Simulation summary

At the vdW-DF-C09 level, hcp Ti shows a conventional cell volume of 33.51 Å³, a number of atoms in the cell of 2 and a volume per atom of 16.75 Å³.
According to WC, RuAl2 (I4/mmm) has a cell volume V of 82.70 Å³, a number of formula units Z of 2 and a volume per atom of 13.78 Å³.
According to GGA-PBEsol, Sr6PtBi2 (P-62m) has a volume of the unit cell of 316.7 Å³ and a number of atoms in the cell of 9.
According to r2SCAN meta-GGA, Mn3Zn5 (Cmmm) has a unit cell volume of 225.3 Å³ and a number of atoms in the cell of 16.
At the TM level, hexagonal In2C (P6_3/mmc) shows a cell volume V of 111.0 Å³ and a number of atoms in the cell of 6.
According to r2SCAN meta-GGA, TiRuFeGe (F-43m) has a volume of the unit cell (Z = 4) of 206.1 Å³.
At the HISS level, orthorhombic NbCo2B4 (Immm) shows a unit cell volume (14 atoms) of 113.8 Å³.
According to r2SCAN meta-GGA, orthorhombic Y3O4Br (Cmcm) has a cell volume of 505.9 Å³, a number of atoms in the cell of 32 and a volume per atom of 15.81 Å³.
At the PET-MAD-S 1.6 (machine-learned potential) level, monoclinic La2Rh2Ag (P2/m) shows a unit cell volume (5 atoms) of 116.5 Å³.
According to r2SCAN meta-GGA, TaIr3 (Pmmn) has a cell volume of 119.6 Å³, a number of atoms in the cell of 8 and a volume per atom of 14.95 Å³.
At the PBE+D3(BJ) level, monoclinic AlB5N5P (Cm) shows a unit cell volume (Z = 2) of 286.0 Å³.
According to PBE+D3(BJ), orthorhombic GaAl2N3 (Imm2) has a unit-cell volume of 129.8 Å³ and a number of formula units Z of 2.
At the GGA-PBEsol level, cubic Cs2NaYCl6 (Fm-3m) shows a volume of the unit cell (Z = 4) of 1210 Å³.
According to r2SCAN meta-GGA, tetragonal NaSr4Ca10B5N15 (P4/m) has a unit cell volume of 543.2 Å³ and a number of atoms in the cell of 35.
At the GGA-PBE level, G-phase Ti6Ni16Si7 shows a unit cell volume of 1393 Å³ and a number of formula units Z of 4.
According to r2SCAN meta-GGA, orthorhombic La2Mg4PtAg (Amm2) has a unit cell volume of 389.9 Å³, a number of formula units Z of 2 and a volume per atom of 24.37 Å³.
According to AM05, L10 FePt has a cell volume V (Z = 1) of 26.52 Å³.
At the r2SCAN meta-GGA level, Ca3Au7Sn2Ge2 (Imm2) shows a volume of the unit cell of 591.4 Å³ and a number of atoms in the cell of 28.
According to GGA-PBE, monoclinic LiNbO3 (C2/m) has a volume of the conventional unit cell (Z = 4) of 251.2 Å³ and a volume per atom of 12.56 Å³.
According to SevenNet-0 (machine-learned potential), rhombohedral CsOsF6 (R-3) has a conventional cell volume (hexagonal axes) of 455.8 Å³, a number of atoms in the cell of 24 and a volume per atom of 18.99 Å³.
At the r2SCAN+rVV10 level, tetragonal SrHg2In2 (I4/mmm) shows a cell volume (10 atoms) of 265.8 Å³.
At the GGA-PBEsol level, rhombohedral LiBiTe2 (R3m) shows a unit cell volume (hexagonal axes) of 435.2 Å³, a number of formula units Z of 3 and a volume per atom of 36.27 Å³.
At the HSE06+D3 level, tetragonal MgHgCdZnTe4 (I-4) shows a unit-cell volume of 503.4 Å³ and a number of formula units Z of 2.
According to HSE06 hybrid DFT, rhombohedral Mg3Rh3Ge (R-3m) has a cell volume V (hexagonal axes, 21 atoms) of 333.0 Å³.